Calculated properties

Within r²SCAN+rVV10, Cc Cu2SiSe3(010) on P-4m2 InGaSb2(100) [zincblende (110)] is found to have an interfacial work of separation of 0.57 J/m2, a minimum interfacial distance of 2.55 Å and a dipole-induced potential shift at the interface of 0.46 eV. Within r²SCAN+rVV10, the orthorhombic InGaN2(010) [wurtzite (10-10)]/rhombohedral ZnSnF6(01-12) interface is found to have an interfacial work of separation of 1.08 J/m2, a minimum interfacial distance of 1.91 Å and a dipole-induced potential shift at the interface of -2.15 eV. Ta(110) bonded to Li3PO4(010) was studied in r²SCAN+rVV10 (remark: this method failed its lab check), where its interfacial work of separation equals 0.87 J/m2, its work of adhesion (capped at twice the metal surface energy) equals 0.87 J/m2 and its angle of contact equals 134 °. Within r²SCAN+rVV10, P21/c XeF4(10-2) on F-43m GaN(110) is found to have an interfacial work of separation of 2.31 J/m2, a minimum interfacial distance of 1.47 Å and a dipole-induced potential shift at the interface of 2.12 eV. Within r²SCAN+rVV10, the tetragonal CuMnAs(100)/rhombohedral Bi2Te2Se(0001) interface (remark: this method failed a lab check: work of separation) is found to have an interfacial work of separation of 0.553 J/m2. Within r²SCAN+rVV10, R-3m LaSb5O12(10-14) on F-43m AlAs(110) is found to have an interfacial work of separation of 1.82 J/m2, a minimum interfacial distance of 1.79 Å and a dipole-induced potential shift at the interface of -0.580 eV. the cubic spinel ZnAl2S4(110)/cubic GaAs(110) interface was studied in r²SCAN+rVV10, where its interfacial work of separation equals 0.560 J/m2, its minimum interfacial distance equals 2.40 Å and its dipole-induced potential shift at the interface equals -0.0512 eV. Within r²SCAN+rVV10, P63/mmc Cd(0001) on P-1 In4Sn3O12(001) (remark: this method failed a lab check: work of separation) is found to have an interfacial work of separation of 1.14 J/m2. Fm-3m ScS(100) on Fm-3m YP(100) was studied in r²SCAN+rVV10, where its interfacial work of separation equals 0.742 J/m2, its minimum interfacial distance equals 2.94 Å and its Φ(ScS) − Φ(YP) equals -1.24 eV. the cubic Pd13Te3(100)/cubic LaMg(100) interface was studied in r²SCAN+rVV10, where its interfacial work of separation equals 3.90 J/m2, its minimum interfacial distance equals 2.57 Å and its Φ(Pd13Te3) − Φ(LaMg) equals 2.32 eV. the CsCl-type PrMg(110)/cubic CrN(100) interface was studied in r²SCAN+rVV10 (remark: this method failed a lab check: work of separation), where its interfacial work of separation equals 2.08 J/m2. Within r²SCAN+rVV10, the TiSi2(001) [Cmcm]/tetragonal PdSe(100) interface (remark: this method failed a lab check: work of separation) is found to have an interfacial work of separation of 2.02 J/m2. the tetragonal SnO(001)/tetragonal Ga2AsP(112) [zincblende (110)] interface, fit 3 was studied in r²SCAN+rVV10, where its interfacial work of separation equals 0.493 J/m2, its minimum interfacial distance equals 2.73 Å and its dipole-induced potential shift at the interface equals -0.813 eV. the tetragonal TiAl3(101)/trigonal Ag2F(01-11) interface was studied in r²SCAN+rVV10, where its interfacial work of separation equals 2.86 J/m2, its minimum interfacial distance equals 1.75 Å and its Φ(TiAl3) − Φ(Ag2F) equals -0.280 eV. P63/mmc Os(10-10) on P-6m2 MoP(10-11), fit 4 was studied in r²SCAN+rVV10, where its interfacial work of separation equals 5.68 J/m2, its minimum interfacial distance equals 2.28 Å and its Φ(Os) − Φ(MoP) equals 0.814 eV. Within r²SCAN+rVV10, the orthorhombic Ca2Ge(001)/PbFCl-type LaSF(001) interface is found to have an interfacial work of separation of 0.87 J/m2, a minimum interfacial distance of 2.70 Å and a dipole-induced potential shift at the interface of -1.51 eV. Within r²SCAN+rVV10, the delafossite PtCoO2(0001)/β-ThCl4(100) interface (remark: this method failed a lab check: work of separation) is found to have an interfacial work of separation of 0.56 J/m2. the tetragonal ZnSnP2(101)/hexagonal AgCoO2(10-10) interface was studied in r²SCAN+rVV10, where its interfacial work of separation equals 1.01 J/m2, its minimum interfacial distance equals 1.96 Å and its dipole-induced potential shift at the interface equals -0.350 eV. Within r²SCAN+rVV10, the tetragonal SnO2(100)/tetragonal PdS(110) interface, fit 2 is found to have an interfacial work of separation of 0.764 J/m2, a minimum interfacial distance of 2.11 Å and a dipole-induced potential shift at the interface of 0.662 eV. Fm-3m Na2Se(110) on I-42d CuInS2(110) was studied in r²SCAN+rVV10, where its interfacial work of separation equals 0.583 J/m2, its minimum interfacial distance equals 2.47 Å and its dipole-induced potential shift at the interface equals -1.31 eV. the cubic NaBr(100)/monoclinic Ba2ZnO3(001) interface was studied in r²SCAN+rVV10, where its interfacial work of separation equals 0.522 J/m2, its minimum interfacial distance equals 2.38 Å and its dipole-induced potential shift at the interface equals 1.06 eV. the cubic HoTe(100)/marcasite-type NiSb2(101) interface was studied in r²SCAN+rVV10, where its interfacial work of separation equals 1.07 J/m2, its minimum interfacial distance equals 2.71 Å and its Φ(HoTe) − Φ(NiSb2) equals -1.34 eV. Within r²SCAN+rVV10, the trigonal BaMg2As2(0001)/trigonal SrMg2As2(0001) interface, fit 3 is found to have an interfacial work of separation of 1.64 J/m2, a minimum interfacial distance of 2.70 Å and a dipole-induced potential shift at the interface of -0.0885 eV. Within r²SCAN+rVV10, P63/mmc YCuO2(11-22) on Fm-3m SnF3(100) is found to have an interfacial work of separation of 1.25 J/m2, a minimum interfacial distance of 2.02 Å and a dipole-induced potential shift at the interface of -0.66 eV. R-3m CuInO2(01-12) on P-3m1 HfS2(0001) was studied in r²SCAN+rVV10, where its interfacial work of separation equals 0.482 J/m2, its minimum interfacial distance equals 2.84 Å and its dipole-induced potential shift at the interface equals -0.520 eV. the monoclinic Te2O5(100)/orthorhombic Sn2S3(001) interface was studied in r²SCAN+rVV10, where its interfacial work of separation equals 0.801 J/m2, its minimum interfacial distance equals 1.68 Å and its dipole-induced potential shift at the interface equals 1.81 eV. Within r²SCAN+rVV10, the chalcopyrite-type ZnSnSb2(100)/cubic CdTe(100) interface, fit 2 is found to have an interfacial work of separation of 1.07 J/m2 and a minimum distance across the interface of 2.69 Å. the cubic AgBr(100)/cubic BaSnO3(100) interface, fit 2 was studied in r²SCAN+rVV10, where its interfacial work of separation equals 0.909 J/m2, its minimum interfacial distance equals 2.63 Å and its dipole-induced potential shift at the interface equals 1.19 eV. the tetragonal PdHg(101)/rhombohedral InF3(01-12) interface, fit 3 was studied in r²SCAN+rVV10 (remark: this method failed a lab check: work of separation), where its interfacial work of separation equals 0.408 J/m2. Pm-3m Ti3AlC(100) on Fm-3m PbS(100) was studied in r²SCAN+rVV10 (remark: this method failed a lab check: work of separation), where its interfacial work of separation equals 1.92 J/m2. Within r²SCAN+rVV10, the orthorhombic SrSi6N8(010)/rhombohedral SbI3(01-12) interface is found to have an interfacial work of separation of 0.504 J/m2, a minimum interfacial distance of 2.18 Å and a dipole-induced potential shift at the interface of 0.592 eV. Within r²SCAN+rVV10, Fm-3m NbN(100) on P4/mmm TiAlN2(001) [rock salt (100)] is found to have an interfacial work of separation of 1.75 J/m2, a minimum interfacial distance of 2.11 Å and a Φ(NbN) − Φ(TiAlN2) of 1.61 eV.